At the r²SCAN+rVV10 with HSE06 band edges level, orthorhombic Cu$_3$Al(100)/rhombohedral B(10$\bar{1}$1), lattice match 2 (remark: this method failed a lab check: a barrier's change between two metals on one substrate) shows a Schottky barrier to the conduction band of 1.36 eV and a Schottky barrier to the valence band of 0.697 eV.

At the r²SCAN+rVV10 with HSE06 band edges level, P2/c Lu2WO6(100) on P63mc AlN(11-20) shows a valence band offset (Lu$_2$WO$_6$ relative to AlN) of -2.61 eV and a conduction band offset (Lu$_2$WO$_6$ relative to AlN) of -3.51 eV.

At the PBEsol level, MgBe$_4$SSe$_4$ in No. 160 (biaxially strained by +3% in the (10$\bar{1}$0) plane, cell otherwise fixed) (remark: doubtful) shows an average electron effective mass of 0.39 m₀.

According to DD-RSH-CAM with spin-orbit coupling, Sc2Se3 in Fddd has a calculated band-gap energy of 1.56 eV. In experiments on it, the band gap is 2.13 eV.

According to r²SCAN, the Ba$_3$Sc$_4$O$_9$(0001) surface in No. 166 (Sc-terminated, with 3 O beneath, from the bulk band edges) has a surface ionization potential (IP) of 2.30 eV.

According to r²SCAN, V$_2$N (divanadium nitride) in No. 58 has a density ρ of 6.22 g/cc, a cohesive energy of 5.79 eV per atom and a DOS(E$_F$) of 0.596 per eV per atom. Experiment gives V2N (P-31m) a density of 5.99 g/cm³ (specific gravity).

At the r²SCAN level, Ba$_3$Rh$_3$In in No. 63 shows a main component V$_{zz}$ of the EFG tensor at In of 19.8 ×10²¹ V/m², a η$_Q$(In) of 0.70, an In quadrupolar coupling constant C$_Q$ (absolute value) of 369 MHz and a highest zero-field quadrupole resonance frequency of the In nuclei of 59.0 MHz.

At the r²SCAN+rVV10 with HSE06 band edges level, the RuAl(110)–4H-type SiC(11$\bar{2}$0) interface shows a Schottky barrier to the conduction band of 1.71 eV.

At the r²SCAN + SOC level, LiY$_5$Se$_8$ in No. 216 shows a valence-band spin-orbit splitting Δ$_{SO}$ of 0.35 eV, a valence-band spin splitting of 0.00 meV and a spin splitting of the conduction band of 0.00 meV.

At the r²SCAN + SOC level, SrPtGeO$_6$ in No. 163 shows a magnetocrystalline anisotropy coefficient of -18.8 MJ/m³ and a MCA energy of -14 meV per magnetic atom.

According to r²SCAN+rVV10, Ca$_4$Pt in No. 64 has a real permittivity ε′ at 633 nm of -8.1 and an ε″(633 nm) of 6.7.

At the r²SCAN level, RaSiO2(OH)2 in P21/c shows an E above hull of 8 meV atom⁻¹, a cohesive energy of 5.14 eV per atom, a density ρ of 5.11 g/cc and a ΔH$_f$ (incl. SOC) of -2.366 eV per atom.

According to r²SCAN, LaMgPd$_2$Si$_2$ in No. 164 has a main component V$_{zz}$ of the EFG tensor at Si of 1.34 ×10²¹ V/m² and a η$_Q$(Si) of 0.00.

According to r²SCAN+rVV10 with HSE06 band edges, P-421m AgYTe2(001) on Ia-3 Lu2O3(100) has a valence band offset (AgYTe$_2$ relative to Lu$_2$O$_3$) of 3.26 eV and a conduction band offset (AgYTe$_2$ relative to Lu$_2$O$_3$) of -1.02 eV.

According to r²SCAN, Mo4ZnGeC2 in P-6m2 has an electron occupation of the 4d subshell per molybdenum atom of 5.2, an E$_F$-referenced center of mass of the occupied Mo 4d partial DOS of -3.50 eV, an electron occupation of the 3d subshell per zinc atom of 9.9, an E$_F$-referenced center of mass of the occupied Zn 3d partial DOS of -7.07 eV, an electron occupation of the 4s subshell per germanium atom of 1.4 and an E$_F$-referenced center of mass of the occupied Ge 4s partial DOS of -9.36 eV.

At the r²SCAN level, Ir$_2$MnGa in No. 123 shows a first-neighbor distance r(Ir–Ga) of 2.62 Å and a first-neighbor distance r(Ir–Mn) of 2.62 Å.

According to r²SCAN with HSE06 band edges, V on Sr's site in Ba4SrO5 in I4/m (remark: further charges may be stable) has an E$_{ZPL}$ (electron capture, initial charge +3) of 2.23 eV, a Franck–Condon relaxation energy on electron trapping by the +3 charge state of 2.13 eV, an avg. phonon energy (e⁻ capture at q = +3) of 33 meV, a lower bound to the Huang-Rhys S factor for electron capture at a centre in charge state +3 of 64.5 and a classical NMP barrier (e⁻ capture, initial charge state +3) of 0.00 eV.

At the r²SCAN level, Ca$_2$Ag$_9$In in No. 166 shows a real permittivity ε′ at 633 nm of -16 and an ε″(633 nm) of 8.7.

According to MACE-MPA-0 (machine-learned potential), HfTiSe4 in Imma has a G$_H$ of 21.50 GPa, an isotropic Young's modulus in the Voigt–Reuss–Hill (VRH) scheme of 52.76 GPa, a Poisson's ratio (Hill) of 0.227, a longitudinal acoustic velocity (polycrystalline average) of 3.160 km/s, a shear sound speed (polycrystalline) of 1.878 km/s and a Debye temperature derived from elastic moduli of 212.8 K.

According to LDA, InGa$_3$N$_2$As$_2$ in No. 160 has an E$_{form}$ of -0.06 eV per atom.

At the r²SCAN+D4 level, TbPO4 in I41/amd (remark: the highest polar mode's) shows a TO phonon frequency at Γ of 1061 cm-1.

At the r²SCAN level, the (110) surface of AgAl3 in P4/nmm (8.1 Å film) shows a mean distance to the closest neighbouring atom of 2.811 Å, a geometric slab thickness excluding atomic radii of 6.191 Å and a shortest interatomic distance of 2.778 Å.

According to r²SCAN, CaY3In2 in Pmma has an orbital-resolved DOS at E$_F$ for Ca 3d (eV⁻¹ per Ca atom) of 0.12, an orbital-resolved DOS at E$_F$ for Y 4d (eV⁻¹ per Y atom) of 0.71, an orbital-resolved DOS at E$_F$ for In 5s (eV⁻¹ per In atom) of 0.005 and an orbital-resolved DOS at E$_F$ for In 5p (eV⁻¹ per In atom) of 0.14.

According to HSE06, KBa2MgMn4As5 in P4mm has a calculated band-gap energy of 1.05 eV.

At the r²SCAN level, NaPbF$_5$ in No. 15 shows a volume of 16.7 A^3/atom.

At the r²SCAN+U level, Fe$_5$W(PO$_4$)$_6$ in No. 1 shows a calculated minimum direct band gap of 1.64 eV and a calculated band gap with SOC of 1.57 eV.

At the r²SCAN level, a neutral La-on-Zn antisite in La3Zn2Ga in Cmmm (24-atom cell) shows an electronic density of states near the Fermi level (within about 0.4 eV) of 0.877 states/eV per atom.

At the HSE06 + SOC level, the GaP/Al$_{0.5}$Ga$_{0.5}$As$_{0.125}$P$_{0.875}$ interface on a (001) GaP substrate shows a conduction band offset (Al$_{0.5}$Ga$_{0.5}$As$_{0.125}$P$_{0.875}$ relative to GaP) of -0.298 eV, a valence band offset (GaP relative to Al$_{0.5}$Ga$_{0.5}$As$_{0.125}$P$_{0.875}$) of 0.166 eV, a calculated band gap E$_g$ of GaP of 2.22 eV and a calculated band gap E$_g$ of Al$_{0.5}$Ga$_{0.5}$As$_{0.125}$P$_{0.875}$ of 2.09 eV.

According to r²SCAN+rVV10, Fr$_2$YbAgCl$_6$ in No. 225 has an average Fr Bader charge of 0.89 e, an average Ag Bader charge of 0.70 e, an average Yb Bader charge of 2.00 e and an average Cl Bader charge of -0.75 e.

According to r²SCAN+rVV10, MgRhBi in No. 63 has a net magnetic moment μ of 0.00 μB per atom.

According to r²SCAN, Hf$_3$NiPd$_3$As$_4$ in No. 6 has an average volume of hafnium atoms by Bader partitioning of 13.7 Å³, an average volume of nickel atoms by Bader partitioning of 13.4 Å³, an average volume of palladium atoms by Bader partitioning of 17.8 Å³ and an average volume of arsenic atoms by Bader partitioning of 20.8 Å³.

At the r²SCAN level, Ti$_6$Cr$_7$ in No. 166 shows a volume of 13.8 A^3/atom.